Calculated properties

Cr2USe6 (C2/m) by r²SCAN+rVV10 -> average QTAIM atomic volume of Cr 10.8 Å3, average QTAIM atomic volume of U 18.8 Å3, average QTAIM atomic volume of Se 29.0 Å3
SrCaMnTe3 (Cmcm) by r²SCAN+rVV10 (remark: elastically unstable) -> 44 component of the elastic stiffness tensor in Voigt notation -6.6 GPa, 55 component of the elastic stiffness tensor in Voigt notation 21.9 GPa, 66 component of the elastic stiffness tensor in Voigt notation 28.5 GPa
TlAs₃O₈ (P3̄) by r²SCAN + spin-orbit coupling -> magnitude of the valence-band spin splitting 0.00 meV, VB spin-splitting coefficient α 0.00 eV Å, conduction band spin-splitting energy 0.00 meV, conduction band spin splitting parameter αc 0.00 eV Å
SrCaIr₄Ge₄ (Cmmm) by HSE06 -> average volume per atom 18.3 Å³ per atom